Computed values

Task: estimate the r²SCAN-L result for SrAg2GaSi in I4mm.
Answer: unit cell volume 211.7 Å³ and number of formula units Z 2

Task: estimate the HSE result for monoclinic MnAu3Al in #11.
Answer: cell volume V (10 atoms) 166.7 Å³ and volume per atom 16.67 Å³

Task: estimate the BEEF-vdW result for orthorhombic Zr2P2TeSe in #44.
Answer: cell volume V 248.6 Å³ and number of formula units Z 2

Task: estimate the r²SCAN result for orthorhombic Fe15Ge in #65.
Answer: conventional cell volume 377.9 Å³ and number of formula units Z 2

Task: estimate the r²SCAN+U result for Rb2UI2Br4 in C2/m.
Answer: volume of the conventional unit cell 745.2 Å³ and number of atoms in the cell 18

Q: What does r²SCAN+rVV10 give for rhombohedral CsKPtH2 in #160?
A: The cell volume (hexagonal axes) is 419.4 Å³ and the number of atoms in the cell is 15.

Task: estimate the optB88-vdW result for trigonal W3Se2Te4 in #156.
Answer: unit cell volume (Z = 1) 232.7 Å³

Q: What does GGA-PBE give for HfSiC2 in P63mc?
A: The conventional cell volume is 106.1 Å³, the number of formula units Z is 2 and the volume per atom is 13.27 Å³.